Q: What does r²SCAN+D4 give for LaTeBr [P4/nmm] (remark: the crystal is unstable)?
A: The energy required to release solid Br is 2.47 eV per Br atom.